Q: What does r2SCAN give for SrLaPt$_{2}$ in P4/mmm, no. 123?
A: The CIELAB lightness is 75, the CIELAB a* (+ red, − green) is 0.00, the color parameter b* is 2 and the metric chroma C*$_{ab}$ is 2.

Q: What does r2SCAN give for Y$_{2}$RuPdGa$_{4}$ in Amm2, no. 38?
A: The CIELAB lightness is 76, the CIELAB a* (+ red, − green) is 0.00, the color parameter b* is 3 and the metric chroma C*$_{ab}$ is 3.

Q: What does r2SCAN give for ZrTa2C3 in Immm?
A: The CIELAB lightness is 64, the CIELAB a* (+ red, − green) is 16, the color parameter b* is 12 and the metric chroma C*$_{ab}$ is 19.

Task: estimate the r2SCAN result for Sc$_{6}$MgIr$_{5}$ in Immm, no. 71.
Answer: CIELAB lightness 73, CIELAB a* (+ red, − green) 7, color parameter b* 11 and metric chroma C*$_{ab}$ 13

Q: What does r2SCAN give for Nb$_{4}$NiGe in P4/mcc, no. 124?
A: The CIELAB lightness is 81, the CIELAB a* (+ red, − green) is 0.00, the color parameter b* is 4 and the metric chroma C*$_{ab}$ is 4.

Q: What does r²SCAN+rVV10 give for K$_{8}$PbTe$_{6}$ in I$\bar{4}$2m, no. 121?
A: The CIELAB lightness is 49, the CIELAB a* (+ red, − green) is 5, the color parameter b* is -8 and the metric chroma C*$_{ab}$ is 9.

Q: What does r2SCAN give for BaAuIn$_{2}$Sn in Imm2, no. 44?
A: The CIELAB lightness is 79, the CIELAB a* (+ red, − green) is 3, the color parameter b* is -2 and the metric chroma C*$_{ab}$ is 4.

Q: What does r2SCAN give for Pd$_{2}$HfGa in Pmmn, no. 59?
A: The CIELAB lightness is 76, the CIELAB a* (+ red, − green) is 0.00, the color parameter b* is 2 and the metric chroma C*$_{ab}$ is 2.